First-principles data

Task: estimate the r²SCAN+rVV10 result for Sn(SCN)F [Pnma].
Answer: d_NN(C–N) 1.18 Å, d_NN(C–S) 1.62 Å, d_NN(Sn–N) 2.20 Å and d_NN(Sn–F) 2.22 Å

Task: estimate the r²SCAN result for BaO₅PdPm₂ [P4/mbm].
Answer: d_NN(Pd–O) 2.00 Å, d_NN(Pm–O) 2.30 Å and d_NN(Ba–O) 2.95 Å

Task: estimate the r²SCAN+rVV10 result for RbBiCuBr6 [P1].
Answer: d_NN(Cu–Br) 2.43 Å, d_NN(Bi–Br) 2.74 Å and d_NN(Rb–Br) 3.36 Å

Q: What does r²SCAN give for RhPdAs [P4/nmm]?
A: The d_NN(Pd–As) is 2.39 Å and the d_NN(Rh–As) is 2.44 Å.

Task: estimate the r²SCAN result for Fe₃Ni₁₂Rh [P4/mmm].
Answer: d_NN(Fe–Ni) 2.48 Å, closest Ni–Ni contact distance 2.48 Å and d_NN(Ni–Rh) 2.50 Å

Q: What does r²SCAN give for rhodium ditelluride [C2/m]?
A: The d_NN(Rh–Te) is 2.61 Å.

Task: estimate the r²SCAN result for Y2Co3Ge5 [Ibam].
Answer: d_NN(Co–Ge) 2.28 Å and d_NN(Y–Ge) 2.85 Å

Q: What does r²SCAN+rVV10 give for BrGaH₄ [P1]?
A: The closest H–H contact distance is 0.74 Å and the d_NN(Ga–Br) is 2.76 Å.

Task: estimate the r²SCAN result for UWB4 [Pbam].
Answer: closest B–B contact distance 1.76 Å, d_NN(W–B) 2.35 Å and d_NN(U–B) 2.67 Å

Task: estimate the r²SCAN+rVV10 result for C₈H₁₄NO₇V [P1̄].
Answer: d_NN(H–C) 1.09 Å, d_NN(C–O) 1.21 Å, d_NN(N–C) 1.49 Å and d_NN(V–O) 1.59 Å

Task: estimate the r²SCAN result for SmCuPb [P63/mmc].
Answer: d_NN(Cu–Pb) 2.64 Å and d_NN(Sm–Cu) 3.28 Å

Q: What does r²SCAN+rVV10 give for AuInTe₄ [C2/m]?
A: The d_NN(Au–Te) is 2.65 Å and the d_NN(In–Te) is 2.94 Å.